Compound, Symmetry, Functional, Result
bcc Nb, -, LDA, unit cell volume 34.00 Å³; number of atoms in the cell 2
intermetallic Au8Ag3, "C2/m, monoclinic", PET-OMat-S (machine-learned potential), unit cell volume (Z = 2) 393.8 Å³
AtTe2Tl5, "I4/mcm, tetragonal", r²SCAN+rVV10, unit cell volume (32 atoms) 1116 Å³
cubic Laves phase Ir2La, -, vdW-DF-cx, unit cell volume (Z = 8) 447.7 Å³; volume per atom 18.66 Å³
Li2CdSiS4, Pmn21, HSE06, unit cell volume 331.5 Å³; number of atoms in the cell 16
tantalum vanadium oxide Ta3VO6, "P-1, triclinic", PBE, unit cell volume 265.2 Å³; number of atoms in the cell 20
KN15Si6Ta6, "P-62m, hexagonal", r2SCAN, unit cell volume (28 atoms) 335.2 Å³
Pb6C5Ge, R3, PBEsol, "unit cell volume (hexagonal axes, 36 atoms) 721.6 Å³"
calcium hafnium arsenide CaHfAs2, "R-3m, rhombohedral", rev-vdW-DF2, "unit cell volume (hexagonal axes, 12 atoms) 273.6 Å³"
AsLa12O28Sb3, "C2/m, monoclinic", r²SCANh, unit cell volume 1294 Å³; number of formula units Z 2
intermetallic Ni2In2Bi, "P3m1, trigonal", r2SCAN, unit cell volume 195.0 Å³; number of formula units Z 2; volume per atom 19.50 Å³
silver indium gallium antimonide Ag4InGa3Sb4, "Pm, monoclinic", PET-OMat-S (machine-learned potential), unit cell volume 271.8 Å³; number of formula units Z 1